Formula; Symmetry; Functional; Remark; Result
As2 Mg1 Sr2; Cmc21, no. 36; r2SCAN+rVV10; -; "vibrational entropy (50 K) 21.5 J/(mol K); vibrational entropy (100 K) 67.0 J/(mol K); vibrational entropy (200 K) 137.5 J/(mol K); vibrational entropy (298 K) 183.5 J/(mol K); vibrational entropy (600 K) 268.5 J/(mol K); vibrational entropy (1000 K) 332.0 J/(mol K)"
non-crystalline Zn0.59Si0.21W0.2O1.61; -; r2SCAN+rVV10; a learned potential made the glass; "vibrational entropy at 300 K 2.53 k_B per atom; zero-point energy 74.3 meV/atom"
BaYPt10; Pmmm; DFT (r2SCAN); -; "energy above hull 2 meV/atom; cohesive energy 5.90 eV/atom; states at Fermi level 0.65 per eV per atom; unenhanced Sommerfeld coefficient 18.4 mJ/(mol K²); density 16.1 g/cm³; formation energy with spin-orbit coupling -0.624 eV/atom"
Mo2NiIr; Pmm2; DFT (r2SCAN); -; "energy above hull 34 meV/atom; cohesive energy 5.91 eV/atom; states at Fermi level 0.68 per eV per atom; unenhanced Sommerfeld coefficient 6.44 mJ/(mol K²); density 13.19 g/cm³; formation energy with spin-orbit coupling -0.155 eV/atom"
WNiP; P-62m; PBEsol+DMFT; -; electronic heat capacity coefficient γ 6.204 mJ/(mol K²)
NaGe6As6; C2/m; DFT (r2SCAN); -; "energy above hull 40 meV/atom; cohesive energy 3.30 eV/atom; states at Fermi level 0.32 per eV per atom; unenhanced Sommerfeld coefficient 9.9 mJ/(mol K²); density 4.81 g/cm³"
Sc2MgSn; P4/mmm; DFT (r2SCAN); -; "energy above hull 40 meV/atom; cohesive energy 3.73 eV/atom; states at Fermi level 0.56 per eV per atom; unenhanced Sommerfeld coefficient 5.24 mJ/(mol K²); density 4.34 g/cm³; formation energy with spin-orbit coupling -0.473 eV/atom"
Ag8 Au1 Te6; R-3, no. 148; r2SCAN+rVV10; -; "energy above hull 74 meV/atom; cohesive energy 2.95 eV/atom; states at Fermi level 0.38 per eV per atom; unenhanced Sommerfeld coefficient 13.5 mJ/(mol K²); density 8.39 g/cm³; formation energy with spin-orbit coupling -0.005 eV/atom"